{"compound": "Co4NNi4", "space_group": "I4/mmm", "system": "m/n superlattice, m = 1, n = 1", "method": "DFT (r2SCAN)", "density of electronic states g(E) within roughly 0.4 eV on either side of the Fermi level [states/eV per atom]": 0.954, "spin polarization near the Fermi level [%]": -72.32, "highest spin magnetic moment among all atomic sites [μ_B]": 1.704}
{"compound": "Bi4La3Pt3", "space_group": "I-43d", "system": "+2% isotropic strain within the (001) plane", "method": "DFT (r2SCAN)", "density of electronic states g(E) within roughly 0.4 eV on either side of the Fermi level [states/eV per atom]": 0.755, "E_strain [meV/atom]": 6.606, "mean in-plane stress (negative in compression) [GPa]": 2.003}